According to r²SCAN+U+rVV10, monoclinic CrI2Cl in C2/m, monoclinic has a hole mass mh along the layers of 1.3 m_0, a mh* (DOS) of 1.1 m_0, an effective valence band density of states (300 K) of 2.9e+19 cm^-3, a valence-band separation Ev1 − Ev2 within the VBM spin channel of 0.48 eV and an absolute energy difference between the majority- and minority-spin VBMs of 0.13 eV.
At the r²SCAN+rVV10 level, monoclinic LiPaBr4 in C2/m, monoclinic shows a hole mass mh along the layers of 2.7 m_0, a mh* (DOS) of 11 m_0, an effective valence band density of states (300 K) of 8.8e+20 cm^-3 and a valence-band separation Ev1 − Ev2 within the VBM spin channel of 0.00 eV.